Within r²SCAN with HSE06 band edges, O on S's site in FeSbS [P21/c] is found to have a (+2/+1) CTL above the VBM of 0.40 eV, a (+2/+1) CTL below the CBM of 0.91 eV, a (+1/0) CTL above the VBM of 0.82 eV, a (+1/0) CTL below the CBM of 0.50 eV, a (0/-1) CTL above the VBM of 1.14 eV and a (0/-1) CTL below the CBM of 0.17 eV.
Within r²SCAN with HSE06 band edges, Fe on Si's site in coesite (SiO2) [C2/c] (site 8f at 0.22 0.41 0.46) is found to have a (+1/0) CTL above the VBM of 1.29 eV, a (+1/0) CTL below the CBM of 6.42 eV, a (0/-1) CTL above the VBM of 2.59 eV, a (0/-1) CTL below the CBM of 5.11 eV and a (-1/-2) CTL above the VBM of 7.05 eV.
Within HSE, a Mg atom occupying a Cu lattice site in Dy₃CuGeSe₇ [P6₃] (remark: 4f levels left out) is found to have a (+1/0) CTL above the VBM of 2.01 eV and a (+1/0) CTL below the CBM of 0.02 eV.
A pair made of a C atom occupying a Si lattice site and a Ti atom occupying a Si lattice site in beta-Si₃N₄ was studied in HSE (remark: some electrons of C_Si–Ti_Si(-4) may be the host's own; C_Si–Ti_Si(-4) may not be converged), where its (-3/-4) CTL above the VBM equals 5.52 eV and its (-3/-4) CTL below the CBM equals 0.25 eV.